Simulation summary

Crystal; Symmetry; Case; Functional; MLIP-BTE ⟨κ_lat⟩ at room temperature [W m⁻¹ K⁻¹]; Lattice contribution to the thermal conductivity at room temperature, maximum over all directions (Boltzmann transport, machine-learnt potential) [W m⁻¹ K⁻¹]; Lattice thermal conductivity along the least conductive direction at room temperature (BTE, machine-learned potential) [W m⁻¹ K⁻¹]; κL,max/κL,min at room temperature (MLIP, BTE); Average isotopically pure lattice thermal conductivity at room temperature (BTE, machine-learning potential) [W m⁻¹ K⁻¹]; Mean ratio of phonon linewidth to phonon frequency at room temperature from the Boltzmann equation with MLIP force constants [%]
Li₂ZnTiO₄ (lithium zinc titanium oxide); I-4; temperature: 300; Boltzmann equation in PET-MAD, on a structure that the potential relaxed and DFT didn't; 11.86; 12.92; 11.33; 1.14; 12.34; 1.23
LiHfIrSi (lithium hafnium iridium silicide); F-43m; temperature: 300; Boltzmann equation in PET-MAD, on a structure that the potential relaxed and DFT didn't; 4.98; 4.98; 4.98; 1.00; 5.02; 1.45
Au₄Ga₃IrO₈ (gold gallium iridium oxide); P6₃/mmc; temperature: 300, grain: 50; Boltzmann equation in PET-MAD, on a structure that the potential relaxed and DFT didn't; 14.90; 18.57; 13.07; 1.42; 15.47; 1.46
OsBe4Si; F-43m; temperature: 300; Boltzmann equation in PET-MAD, on a structure that the potential relaxed and DFT didn't; 17.27; 17.27; 17.27; 1.00; 17.43; 1.01
BeAl₂S₄ (beryllium aluminum sulfide); Fd-3m; temperature: 300, grain: 20; Boltzmann equation in PET-MAD, on a structure that the potential relaxed and DFT didn't; 12.91; 12.91; 12.91; 1.00; 13.01; 0.97